Calculated properties

Y<sub>13</sub>La<sub>3</sub>O<sub>24</sub> (C2) was studied in DFT-r2SCAN, where its mean phonon frequency (La) equals 151 cm-1, its mean phonon frequency (Y) equals 194 cm-1 and its mean phonon frequency (O) equals 386 cm-1.
Within DFT-r2SCAN, ordered ZnSe<sub>0.25</sub>S<sub>0.75</sub> (I-42m) is found to have a density of 4.46 g/cm³, an energy above competing phases of 6 meV/atom and a cohesive energy of 3.10 eV/atom.
Cu7Ge (Fm-3m) was studied in DFT-PBEsol, where its lowest optical phonon at the zone centre (negative if imaginary) equals 100.2 cm⁻¹, its electron-phonon coupling constant λ equals 0.183 and its electrons' mean free path at 300 K equals 20.69 nm.
Within DFT-r2SCAN, KNiTiS3 (P21/m) is found to have an energy above hull of 0.0 meV/atom, a cohesive energy of 4.48 eV/atom and a density of 3.28 g/cm³.
Within r2SCAN+U shifted to the HSE06 gap, VTaHfO<sub>6</sub> (P4<sub>2</sub>nm) is found to have a refractive index at long wavelengths of 2.12, an electronic permittivity of 4.51, a refractive index at 589 nm of 2.18, a birefringence at long wavelengths of 0.087, a birefringence at 589 nm of 0.089 and a Abbe number of 27.
Within DFT-r2SCAN, Ta<sub>6</sub>ScC<sub>3</sub>S<sub>6</sub> (C2/m) is found to have a mean Bader charge (Sc) of 1.83 e, a mean Bader charge (Ta) of 1.84 e, a mean Bader charge (C) of -2.04 e and a mean Bader charge (S) of -1.13 e.
Within DFT-PBEsol, BaSr2Fe2PbO9 (P-3m1) is found to have a formation energy of -1.92 eV per atom.
Within derived from AMSET without the carriers' screening of phonons (r2SCAN's bands fitted to HSE06's, with spin-orbit coupling), and from the phonons' Boltzmann equation (r2SCAN), Zn<sub>2</sub>AgBO<sub>4</sub> (I-42m) is found to have a peak figure of merit with electrons at 600 K for the lattice scaled from 300 K of 0.0441.
Within r2SCAN+rVV10, Sb<sub>2</sub>P<sub>4</sub>O<sub>13</sub> (C2/c) is found to have a density of 3.71 g/cm³.
Within DFT-HSE06, a (0 1 0)-oriented Ga<sub>2</sub>GeO<sub>4</sub> surface (Ama2) (outermost layer a half layer of O, subsurface Ge, from the bulk band edges) is found to have a surface electron affinity of 3.62 eV.
ZrPt2Cu (I4/mmm) was studied in SevenNet-0 (machine-learned potential), where its shear modulus (Hill average) equals 37.45 GPa, its Young's modulus (Hill average) equals 105.8 GPa, its elastic constant C11 equals 224.1 GPa, its elastic constant C12 equals 197.8 GPa, its elastic constant C13 equals 173.8 GPa and its elastic constant C33 equals 287.7 GPa.
Within DFT-r2SCAN, ordered Hf<sub>0.5</sub>Ti<sub>0.5</sub>CoIrZn (P-4m2) is found to have an electrons per atom (filled shells, Hf 5d) of 3.3, a band centre from the Fermi level (filled shells, Hf 5d) of -2.98 eV, an electrons per atom (filled shells, Ti 3d) of 2.9, a band centre from the Fermi level (filled shells, Ti 3d) of -2.37 eV, an electrons per atom (filled shells, Co 3d) of 7.9 and a band centre from the Fermi level (filled shells, Co 3d) of -1.77 eV.
Within DFT-r2SCAN, AlFe<sub>6</sub>Ge (P4/mmm) is found to have a mean Bader charge (Fe) of -0.19 e, a mean Bader charge (Al) of 1.53 e and a mean Bader charge (Ge) of -0.42 e.
Within the study of a defect in HSE06 (on r2SCAN+rVV10's structures), Nb<sub>Hf</sub> in Hf<sub>2</sub>CsI<sub>9</sub> (P2/c) is found to have a defect's acceptor level by HSE06, above the valence-band top of 1.91 eV, a defect's deepest level by HSE06, from the nearer band edge of 0.95 eV and a dopant donor level below the conduction-band bottom, by HSE06 of 2.02 eV.
Within r2SCAN + spin-orbit coupling, holes in HoN (Fm-3m) (remark: The undoped crystal's own electrons and holes change the coefficient by 10 μV/K or more up to 10¹⁹ per cm³ at 600 K and up to 10²⁰ at 900 K, and the second set's often at heavier doping and lower temperature too. Those values, of which some even have their sign reversed, hang on the gap, and on giving electrons and holes the same relaxation time. r2SCAN usually makes a gap too narrow. In the DFT code and without spin-orbit coupling, HSE06 gives these bands a gap of 0.89 eV) is found to have a highest power factor over relaxation time (with a coefficient of at least 100 microvolt per K, 300 K) of 7.6 ×10¹⁰ W/(m K² s).
Within PBEsol+DMFT, Ni<sub>2</sub>Ca<sub>2</sub>O<sub>5</sub> (P4/mmm) is found to have a largest lasting moment of a d shell in the paramagnet of 0.511 μB, a largest instantaneous moment of a d shell of 1.341 μB and a mass enhancement of the quasiparticles of 2.916.
Within DFT-r2SCAN, YZrIn (I4mm) is found to have a volume of 25.6 Å³ per atom.
The (010) surface of Mg4La2IrRh (Amm2) (10.4 Å film) was studied in DFT-r2SCAN, where its mean distance to the nearest neighbour equals 2.710 Å, its distance between the film's outermost nuclei equals 8.522 Å and its shortest distance between two atoms equals 2.390 Å.
Within r2SCAN+U, BiCr2GeO8 (Cmmm) is found to have an electrons per atom (filled shells, Ge 4s) of 0.6, a band centre from the Fermi level (filled shells, Ge 4s) of -8.61 eV, an electrons per atom (filled shells, Ge 4p) of 0.9, a band centre from the Fermi level (filled shells, Ge 4p) of -5.64 eV, an electrons per atom (filled shells, O 2p) of 4.9 and a band centre from the Fermi level (filled shells, O 2p) of -3.60 eV.
Within r2SCAN + spin-orbit coupling, Sr<sub>2</sub>LiSi<sub>3</sub> (Fddd) (remark: The undoped crystal's own electrons and holes change the coefficient by 10 μV/K or more up to 10²⁰ per cm³ at 300 K, up to 10²⁰ at 600 K and up to 10²¹ at 900 K, and the second set's often at heavier doping and lower temperature too. Those values, of which some even have their sign reversed, hang on the gap, and on giving electrons and holes the same relaxation time. r2SCAN usually makes a gap too narrow. HSE06 gives these bands no gap) is found to have a undoped conductivity over relaxation time (300 K) of 2.2 ×10¹⁸ per Ω m s, a undoped conductivity over relaxation time (600 K) of 6.9 ×10¹⁸ per Ω m s and a undoped conductivity over relaxation time (900 K) of 12 ×10¹⁸ per Ω m s.
non-crystalline Al<sub>0.6</sub>Hf<sub>0.28</sub>Si<sub>0.12</sub>O<sub>0.78</sub>N<sub>0.61</sub> was studied in r2SCAN+rVV10 (remark: a learned potential made the glass), where its Cahill-Pohl minimum thermal conductivity at 300 K equals 1.2 W/(m K), its Cahill-Pohl minimum thermal conductivity at high temperature equals 1.5 W/(m K), its longitudinal speed of sound equals 6.52 km/s and its transverse speed of sound equals 3.50 km/s.
BiHSe<sub>2</sub>O<sub>6</sub> (Cc) was studied in r2SCAN+rVV10, where its volume equals 14.1 Å³ per atom.
MoTe (P-1) was studied in r2SCAN+rVV10, where its volume equals 23.2 Å³ per atom.
Within DFT-r2SCAN, EuP6N12H4 (Fmm2) is found to have a mean electron effective mass of 0.89 electron masses.